Computed values

Within MACE-MPA-0 (machine-learned potential), calcite-type gallium borate is found to have a conventional cell volume (hexagonal axes, 30 atoms) of 269.0 Å³.

monoclinic ordered AlP$_{0.5}$As$_{0.5}$ in Cm, no. 8 was studied in PET-MAD-S 1.6 (machine-learned potential), where its conventional cell volume (16 atoms) equals 347.0 Å³.

monoclinic Sr$_{4}$PBr$_{5}$ in C2/m, no. 12 was studied in BLYP, where its unit-cell volume equals 794.3 Å³ and its number of formula units Z equals 2.

tetragonal BeCu$_{2}$GeS$_{4}$ in I$\bar{4}$, no. 82 was studied in PET-OMat-S (machine-learned potential), where its volume of the conventional unit cell equals 279.7 Å³ and its number of formula units Z equals 2.

CsCd2BO3BrCl in R3 was studied in HSE06, where its unit cell volume (hexagonal axes, Z = 3) equals 760.8 Å³.

Within PBEsol, orthorhombic In$_{3}$Ga$_{2}$P$_{5}$ in Imm2, no. 44 is found to have a volume of the conventional unit cell of 463.0 Å³ and a number of formula units Z of 2.

Within r2SCAN+rVV10, tetragonal CsBeSb in I4/mmm, no. 139 is found to have a unit cell volume (Z = 8) of 916.3 Å³.

Within r2SCAN+rVV10, tetragonal AgMg$_{2}$AlSe$_{4}$ in I$\bar{4}$2m, no. 121 is found to have a unit cell volume (16 atoms) of 402.6 Å³ and a volume per atom of 25.16 Å³.